At the DFT-PBE level, rhombohedral Nb$_3$Mo$_3$CoAg in R3 shows a unit-cell volume (hexagonal axes, 24 atoms) of 389.0 Å³.
According to DFT-HSE06, La6InPb3 in Pmm2 (remark: doubtful: it relaxed to a cell whose proportions differ from the given one's by over 8%) has a volume of the conventional unit cell of 344.6 Å³ and a number of atoms in the cell of 10.
At the DFT (LDA) level, trigonal WMoSe$_2$Te$_2$ in P3m1 shows a volume of the unit cell (6 atoms) of 130.2 Å³ and a volume per atom of 21.71 Å³.
At the DFT-r2SCAN level, tetragonal Na$_3$GaTe$_4$ in I$\bar{4}$2m shows a unit cell volume of 600.2 Å³ and a number of formula units Z of 2.